| Compound | Space group | Theory | Reuss-averaged bulk modulus at 300 K (PBEsol) [GPa] | lab value |
|---|---|---|---|---|
| AuHgYb | P-62m, No. 189 | PBEsol, Reuss's bound at 300 K | 66 | - |
| BiDyRh | Pnma, No. 62 | PBEsol, Reuss's bound at 300 K | 101.8 | - |
| Zn7Al | Fm-3m | PBEsol, Reuss's bound at 300 K | 77 | - |
| BGaMo | Cmcm, No. 63 | PBEsol, Reuss's bound at 300 K | 213.5 | - |
| zincblende mercury sulfide | - | PBEsol, Reuss's bound at 300 K | 59.2 | HgS (α (cinnabar), P3121): bulk modulus 19.4 GPa (298 K) |
| PdPt₅ThU | P4/mmm, No. 123 | PBEsol, Reuss's bound at 300 K | 193.7 | - |
| Dy₂Ga₃Pt₄ | Cmce, No. 64 | PBEsol, Reuss's bound at 300 K | 145.9 | - |
| DyGaPt | Pnma, No. 62 | PBEsol, Reuss's bound at 300 K | 119.9 | - |
| Cd₂Sm | P6/mmm, No. 191 | PBEsol, Reuss's bound at 300 K | 49 | - |
| thiospinel CuHf₂S₄ | - | PBEsol, Reuss's bound at 300 K | 100.4 | - |
| NbOsSn | F-43m, No. 216 | PBEsol, Reuss's bound at 300 K | 178 | - |
| AlRu₂Sc | Fm-3m, No. 225 | PBEsol, Reuss's bound at 300 K | 175 | - |
| TbNi2In | Fm-3m | PBEsol, Reuss's bound at 300 K | 110.3 | - |